Q: What does r2SCAN give for AgGeSbO5 (C2/c)?
A: The electron effective mass is 0.32 mₑ.

Q: What does r2SCAN+rVV10 give for C8H12Cl3N5Os (C2/c, No. 15)?
A: The electron effective mass is 5.30 mₑ.

Task: estimate the r2SCAN+rVV10 result for Cs2ZrSe3 (Cmcm, No. 63).
Answer: electron effective mass 0.73 mₑ

Q: What does r2SCAN+rVV10 give for NH4In(HPO3)2 (P6_3mc, No. 186)?
A: The electron effective mass is 0.71 mₑ.

Q: What does LDA give for PbO (lead monoxide) (Cmce, No. 64) (cell parameters taken from SnO)?
A: The electron effective mass is 0.27 mₑ.

Q: What does TM give for ScHfNO2 (I2_12_12_1, No. 24)?
A: The electron effective mass is 0.61 mₑ.

Task: estimate the PBEsol result for Na2Sn2O5 (C2/m, No. 12).
Answer: electron effective mass 0.30 mₑ

Q: What does r2SCAN+rVV10 give for LiPbVO4 (P2_1/m, No. 11)?
A: The electron effective mass is 2.00 mₑ.

Q: What does r2SCAN+rVV10 give for KAgAuBr6 (P1, No. 1)?
A: The electron effective mass is 6.40 mₑ.

Task: estimate the r2SCAN result for Sr2Cu2S3 (C2/m).
Answer: electron effective mass 0.34 mₑ

Q: What does r2SCAN+rVV10 give for Na3SrEu2Bi3 (Amm2)?
A: The electron effective mass is 0.13 mₑ.

Q: What does PBEsol give for CsCrSb2S7 (C2, No. 5)?
A: The electron effective mass is 0.30 mₑ.

Task: estimate the r2SCAN+rVV10 result for Na2BiInBr6 (R3).
Answer: electron effective mass 1.50 mₑ

Task: estimate the r2SCAN+rVV10 result for Y3Ag4ScS8 (R-3m).
Answer: electron effective mass 1.50 mₑ

Task: estimate the r2SCAN result for Na4In3RuO8 (R-3m).
Answer: electron effective mass 0.81 mₑ

Task: estimate the PBEsol result for LiS (lithium persulfide) (P6_3/mmc, No. 194) (biaxial ε∥ = +3%, (0001) plane).
Answer: electron effective mass 0.64 mₑ